HSE06 hybrid DFT predicts that tetragonal MnPd8 (I4/mmm, tetragonal) (spins alternating (001) planes) (remark: doubtful: it includes the strain energy of another functional's geometry) has an energy relative to the ferromagnetic start of 228.6 meV per Mn atom.